Task: estimate the DFT-LDA result for Sc4O4I3Br (space group Cm).
Answer: conventional cell volume 494.0 Å³, number of atoms in the cell 24 and volume per atom 20.58 Å³